Sr$_4$Ir$_4$Ga$_2$SiGe in No. 107; PBEsol; DOS within ~0.4 eV of E$_F$: 0.478 states/eV per atom; mixing energy relative to Sr$_2$Ir$_2$GaGe and Sr$_2$Ir$_2$GaSi in the P4mm structure: -0.976 meV per atom
GeCu2O4 in C2/c, +2.4% uniaxial strain along [100]; LDA; total magnetic moment per atom: 0.00 μ_B/atom
GeSc$_2$Te$_4$ (1 0 0) in No. 119, 14.6 Å thin film; MS1; CBM depth below vacuum: 4.04 eV
Ga$_3$In$_2$As$_4$Sb in No. 44; PET-OMat-S (machine-learned potential); min. optical phonon freq. at Γ (imag. as negative): 40.02 cm^-1